Computed values

Ti2O2F3 [Cc] was studied in HSE, where its sizes of the largest moments within atomic spheres (Ti) equals 0.65 μB.

Within r²SCAN, SnCu6O8 [Fm-3m] is found to have a reflectance at 589 nm of 19.01 %, a refractive index at 589 nm of 2.393, an extinction coefficient at 589 nm of 0.555, a refractive index at 193 nm of 1.423 and an extinction coefficient at 193 nm of 1.171.